- Rh₃FeZr₈ in C222, no. 21: r²SCAN field gradient Vzz (Fe) 1.11 ×10²¹ V/m², field gradient's asymmetry (Fe) 0.74
- FeRh4IrPt2 in P2/m: r²SCAN field gradient Vzz (Fe) -1.72 ×10²¹ V/m²